Calculated properties

PBE run on Ga5AlP6 (No. 8) finished: unit-cell volume (24 atoms) = 500.4 Å³
PET-OMat-S (machine-learned potential) run on RhCrV2Ta2 (No. 6) finished: unit-cell volume = 89.06 Å³, number of atoms in the cell = 6
r2SCAN+SOC run on Ga3Y6In2Si (No. 107) finished: unit-cell volume = 569.6 Å³, number of atoms in the cell = 24
r2SCAN run on full-Heusler TaFe2Al (Fm-3m) finished: unit-cell volume (16 atoms) = 201.9 Å³
r2SCAN run on U3Hg2Sr2O12 (No. 164) finished: unit-cell volume (Z = 1) = 278.2 Å³
PBEsol run on AlRuZr4N2 (No. 187) finished: unit-cell volume (8 atoms) = 123.1 Å³, volume per atom = 15.38 Å³
SevenNet-l3i5+D3(BJ) (machine-learned potential) run on SnBe2GeP4 (No. 82) finished: unit-cell volume = 292.0 Å³, number of formula units Z = 2
r2SCAN+rVV10 run on CaZn2Te3 (Cc) finished: unit-cell volume = 779.3 Å³, number of atoms in the cell = 24
r2SCAN+rVV10 run on Bi2TeS2 (No. 160) finished: unit-cell volume (hexagonal axes, Z = 3) = 432.0 Å³
r2SCAN run on PtCr3N (No. 115) finished: unit-cell volume (5 atoms) = 61.90 Å³
optB88-vdW run on MgSiSb2 (No. 33) finished: unit-cell volume (Z = 4) = 504.9 Å³, volume per atom = 31.55 Å³
PBE run on Al5CuRuW (No. 123) finished: unit-cell volume = 115.4 Å³, number of atoms in the cell = 8
HSE12s run on Bi4Pb2ZnHg (No. 82) finished: unit-cell volume = 607.3 Å³, number of atoms in the cell = 16, volume per atom = 37.95 Å³
r2SCAN run on La3BC2N (Cmcm) finished: unit-cell volume = 498.1 Å³, number of atoms in the cell = 28
r2SCAN run on V6SbP (No. 210) finished: unit-cell volume = 862.1 Å³, number of formula units Z = 8
r2SCAN run on cementite-type Co3C finished: unit-cell volume (Z = 4) = 144.3 Å³
r2SCAN run on RuBaTeO6 (No. 149) finished: unit-cell volume (Z = 1) = 138.7 Å³, volume per atom = 15.41 Å³
PET-OMAD-S (machine-learned potential) run on Sc3LaN4 (No. 123) finished: unit-cell volume (Z = 1) = 105.3 Å³, volume per atom = 13.17 Å³
r2SCAN+U run on Ni3As2O8 (No. 166) finished: unit-cell volume (hexagonal axes, Z = 3) = 407.9 Å³
r2SCAN run on Ga2In5Sc4 (No. 10) finished: unit-cell volume = 235.0 Å³, number of formula units Z = 1
r2SCAN run on AlAgSiS4 (No. 7) finished: unit-cell volume = 299.2 Å³, number of formula units Z = 2
r2SCAN run on Zn2Pd2SrBa (No. 164) finished: unit-cell volume = 151.3 Å³, number of atoms in the cell = 6
r2SCAN+rVV10 run on RhC2O5 (No. 2) finished: unit-cell volume = 837.1 Å³, number of atoms in the cell = 64, volume per atom = 13.08 Å³
PBEsol run on CaSiSeO6 (P312) finished: unit-cell volume = 99.65 Å³, number of formula units Z = 1
SevenNet-0 (machine-learned potential) run on Cu15Pd (No. 187) finished: unit-cell volume = 193.2 Å³, number of atoms in the cell = 16
r2SCAN-L run on CdCs2Cl2Br2 (No. 139) finished: unit-cell volume (Z = 2) = 497.4 Å³, volume per atom = 35.53 Å³
PBEsol run on IrO2 (P42/mnm) finished: unit-cell volume = 63.06 Å³, number of formula units Z = 2
r2SCAN run on WMo (Fd-3m) finished: unit-cell volume = 252.5 Å³, number of formula units Z = 8, volume per atom = 15.78 Å³
PBE run on γ-CuI finished: unit-cell volume (8 atoms) = 233.0 Å³
PBEsol run on Hg5S2Se3 (No. 44) finished: unit-cell volume = 547.7 Å³, number of formula units Z = 2, volume per atom = 27.38 Å³
GFN1-xTB (tight binding) run on Al3Ga4PAs6 (No. 160) finished: unit-cell volume (hexagonal axes, Z = 3) = 958.0 Å³, volume per atom = 22.81 Å³
r2SCAN run on Pd5Pt3As16 (R-3) finished: unit-cell volume (hexagonal axes, 72 atoms) = 1310 Å³